DFT results

Formula, Space group, Case, Method, Remark, Result, experiment
BaLu₂O₄, Fd3̄m, at T = 300 K, DFT-r2SCAN, -, median free path (heat carriers) 85 nm; median speed (heat carriers) 2.3 km/s; median lifetime (heat carriers) 29 ps, -
CuScHfSe4, Imma, "Nb on Hf's site, in the growth that favours it most", r2SCAN with HSE06 band edges, -, formation energy with Fermi level in mid gap 1.14 eV, -
FeNb₆Sn, Pm3̄, -, DFT-r2SCAN, -, states at Fermi level with spin-orbit coupling 0.97 per eV per atom, -
NaLi2CuBr4, I-42m, Cu on Li's site, r2SCAN+rVV10 with HSE06 band edges, -, transition level above valence band (+1/0) 0.86 eV; transition level below conduction band (+1/0) 3.17 eV, -
film of monoclinic Ga₂O₃(100) on rock-salt NiO(100), -, -, r2SCAN+rVV10, -, work of separation 2.15 J/m²; shortest distance across 2.02 Å; interface dipole 0.449 eV, -
Co₄MoTa, F4̄3m, -, DFT-r2SCAN, -, volume 12.6 Å³ per atom, -
D019 CdMg₃, -, -, revTPSS, -, volume 21.3 Å³ per atom, -
Sc4Pd2CuAg, R-3m, -, DFT-r2SCAN, -, nearest neighbours (Sc–Cu) 2.79 Å; nearest neighbours (Sc–Pd) 2.81 Å; nearest neighbours (Sc–Ag) 2.89 Å, -
FePd₄Ti, Cmmm, -, DFT-r2SCAN, -, width of hyperbolic range 0.00 eV; mean interband ε2 from 800 to 2500 nm 35, -
Ge₂S₃Se₄Zn₃, C222₁, -, DFT-r2SCAN, -, shear modulus 24 GPa; Young's modulus 60 GPa, -
Bi2Sn2Te2S3, P-3m1, -, HSE06+D3, -, net magnetic moment 0.00 μB per atom, -
Br₂S₇Te, Pnma, -, r2SCAN+rVV10, -, energy above hull 0.0 meV/atom; cohesive energy 2.81 eV/atom; density 3.04 g/cm³; formation energy with spin-orbit coupling -0.103 eV/atom, -
CaRh₄Y₃, P4/mmm, -, DFT-r2SCAN, -, plasma frequency 5.51 eV; rms Fermi velocity 8.05 ×10⁵ m/s; resistivity times mean free path 13.4 ×10⁻¹⁶ Ω m²; lowest plasma frequency 5.45 eV; highest plasma frequency 5.55 eV; resistivity times mean free path along best axis 13.2 ×10⁻¹⁶ Ω m², -
AsSiTe₃, R3̄, -, r2SCAN + spin-orbit coupling, "The undoped crystal's own electrons and holes change the coefficient by 10 μV/K or more up to 10¹⁸ per cm³ at 600 K and up to 10¹⁹ at 900 K, and the second set's often at heavier doping and lower temperature too. Those values hang on the gap, and on giving electrons and holes the same relaxation time. r2SCAN usually makes a gap too narrow. HSE06 gives these bands a gap of 0.89 eV", "undoped Seebeck coefficient (a, 600 K) -312 μV/K; undoped Seebeck coefficient (a, 900 K) -115 μV/K; undoped Seebeck coefficient (c, 600 K) -3 μV/K; undoped Seebeck coefficient (c, 900 K) 31 μV/K", -
CoIn2Te4, I-42m, -, r2SCAN+rVV10, -, Curie Weiss temperature -123 K, -
K₂MnO₃, Cmcm, -, r2SCAN+U, -, density 3.31 g/cm³; energy above competing phases 31 meV/atom, K2MnO3 (phase not stated): density 3.071 g/cm³ (298 K)
Fe₃Ge₂V₂, R3m, -, DFT-r2SCAN, -, elastic constant (C11) 400 GPa; elastic constant (C12) 151 GPa; elastic constant (C13) 136 GPa; elastic constant (C33) 395 GPa; elastic constant (C44) 113 GPa; elastic constant (C14) 2.5 GPa, -
Ga₂AsSb(110) contacted by CoSi, -, -, DFT-r2SCAN, -, interface energy 1.58 J/m², -
HfTi6In, Amm2, -, DFT-r2SCAN, -, mean Bader charge (Hf) -0.32 e; mean Bader charge (Ti) 0.28 e; mean Bader charge (In) -1.34 e, -
AsMgSbSr₂, Cmc2₁, mobile electrons, HSE06 + spin-orbit coupling, -, Seebeck coefficient at 300 K (doping 1e+18 per cm³) -406 μV/K; Seebeck coefficient at 300 K (doping 1e+19 per cm³) -219 μV/K; Seebeck coefficient at 300 K (doping 1e+20 per cm³) -79 μV/K; Seebeck coefficient at 300 K (doping 1e+21 per cm³) -31 μV/K, -
BaIn₈Mg₄, I4/mmm, -, DFT-r2SCAN, -, superconducting temperature at other mu star (0.10) 1.9 K; superconducting temperature at other mu star (0.16) 0.80 K, -
Au₂P₄Sr, Fddd, -, r2SCAN + spin-orbit coupling, "The undoped crystal's own electrons and holes change the coefficient by 10 μV/K or more up to 10¹⁸ per cm³ at 300 K, up to 10¹⁹ at 600 K and up to 10²⁰ at 900 K, and the second set's often at heavier doping and lower temperature too. Those values hang on the gap, and on giving electrons and holes the same relaxation time. r2SCAN usually makes a gap too narrow. HSE06 gives these bands a gap of 0.45 eV", "undoped conductivity over relaxation time (c, 300 K) 0.016 ×10¹⁸ per Ω m s; undoped conductivity over relaxation time (c, 600 K) 0.25 ×10¹⁸ per Ω m s; undoped conductivity over relaxation time (c, 900 K) 0.70 ×10¹⁸ per Ω m s", -
Mg2Ga2Te5, P-3m1, -, r2SCAN+rVV10, -, mean phonon frequency (Mg) 200 cm-1; mean phonon frequency (Ga) 156 cm-1; mean phonon frequency (Te) 98 cm-1, -
Ga₃N₂Sc₇, Cmmm, -, DFT-r2SCAN, -, interband ε2 (0.5 eV) 27; interband ε2 (0.75 eV) 15; interband ε2 (1 eV) 13; interband ε2 (1.25 eV) 17; interband ε2 (1.5 eV) 20; interband ε2 (2 eV) 22, -